Simulation summary

| compound | space group | functional | result |
|---|---|---|---|
| Ba$_{2}$CuFeO$_{3}$S | P4/nmm | PBEsol | unit cell volume 255.0 Å³; number of formula units Z 2 |
| HfCuIr2Co2Al2 | P-4m2 | r2SCAN | volume of the conventional unit cell (8 atoms) 106.9 Å³; volume per atom 13.36 Å³ |
| ZrNbC$_{2}$ | P4/mmm | vdW-DF | conventional cell volume (Z = 1) 49.81 Å³ |
| TaNb$_{38}$O$_{40}$ | P4 | r2SCAN | unit-cell volume (79 atoms) 979.6 Å³; volume per atom 12.40 Å³ |
| Tl$_{2}$Ga$_{2}$SSe$_{3}$ | R3m | BEEF-vdW | cell volume V (hexagonal axes) 719.7 Å³; number of formula units Z 3 |
| rutile (TiO$_{2}$) | - | SevenNet-0+D3(BJ) (machine-learned potential) | unit cell volume 63.03 Å³; number of formula units Z 2; volume per atom 10.51 Å³ |
| Nb$_{2}$Co$_{2}$SiGe | P$\bar{4}$m2 | PBEsol | volume of the conventional unit cell 88.09 Å³; number of formula units Z 1 |
| Pt5Sn2 | P4/mmm | MACE-MPA-0 (machine-learned potential) | cell volume (7 atoms) 126.3 Å³ |
| Sr$_{2}$AgGaI | R3m | PBEsol | unit cell volume (hexagonal axes) 463.8 Å³; number of formula units Z 3; volume per atom 30.92 Å³ |
| Hf2Rh5Sb | Pbam | r2SCAN | volume of the unit cell (16 atoms) 253.3 Å³; volume per atom 15.83 Å³ |
| Mg$_{4}$Zr$_{4}$Pd$_{3}$AuIn$_{4}$ | P$\bar{4}$3m | PET-OMat-S (machine-learned potential) | unit cell volume (16 atoms) 318.2 Å³ |
| ordered Sc$_{0.5}$In$_{1.5}$ZnN | Amm2 | PBEsol | cell volume V 264.0 Å³; number of atoms in the cell 16 |
| PbHg$_{5}$Se$_{6}$ | C2/m | MACE-MPA-0 (machine-learned potential) | volume of the unit cell 644.3 Å³; number of formula units Z 2 |
| ordered Ba$_{0.25}$Sr$_{0.75}$TiO$_{3}$ | Amm2 | PBEsol | unit-cell volume (40 atoms) 482.0 Å³ |
| Ga$_{2}$AlP$_{3}$ | P3m1 | PET-MAD-S 1.6 (machine-learned potential) | cell volume (Z = 1) 122.0 Å³ |
| TlPbTeI | Ama2 | r²SCAN+rVV10 | unit cell volume (16 atoms) 578.7 Å³ |
| HfSi$_{4}$C$_{5}$ | R3m | r2SCAN | conventional cell volume (hexagonal axes) 342.0 Å³; number of formula units Z 3 |
| Cs$_{2}$PdCrS$_{4}$ | Fddd | r²SCAN+rVV10 | cell volume (Z = 8) 1788 Å³ |
| RuPdGa$_{2}$ | Fm$\bar{3}$m | PBEsol | volume of the unit cell 219.8 Å³; number of atoms in the cell 16 |
| Bi$_{2}$Hg$_{4}$TaF$_{12}$ | P1 | r2SCAN | unit-cell volume 720.9 Å³; number of atoms in the cell 38; volume per atom 18.97 Å³ |
| löllingite (FeAs$_{2}$) | - | PBE | unit-cell volume 92.45 Å³; number of formula units Z 2 |
| HfCuSi2 | P4/nmm | PBEsol | cell volume (Z = 2) 118.4 Å³ |
| RbBiS$_{2}$ | R$\bar{3}$m | PBEsol | volume of the conventional unit cell (hexagonal axes) 336.4 Å³; number of formula units Z 3 |
| SrMg$_{3}$Tl | P4/nmm | r2SCAN | unit cell volume (Z = 2) 274.9 Å³ |
| AgCrS$_{2}$ | R3m | r2SCAN | volume of the conventional unit cell (hexagonal axes) 219.8 Å³; number of formula units Z 3 |
| Heusler MnCo2Si | Fm-3m | PBEsol | unit-cell volume (Z = 4) 171.9 Å³ |
| Al$_{2}$GaN$_{3}$ | Cm | PBE | unit-cell volume (24 atoms) 264.8 Å³; volume per atom 11.03 Å³ |
| ordered CdSn$_{0.5}$Si$_{0.5}$Bi$_{2}$ | I$\bar{4}$2m | r2SCAN | cell volume 575.1 Å³; number of atoms in the cell 16 |
| CaCdV$_{2}$O$_{7}$ | C2 | PBEsol | unit cell volume (Z = 2) 313.4 Å³ |
| AgGaSe2O8 | C2/m | HSE06 | volume of the unit cell 339.7 Å³; number of formula units Z 2 |
| Na3ScF6 | P21/c | r2SCAN | cell volume (Z = 2) 258.0 Å³ |
| CaFeMo$_{2}$O$_{8}$ | I$\bar{4}$ | r2SCAN | unit cell volume 285.4 Å³; number of atoms in the cell 24; volume per atom 11.89 Å³ |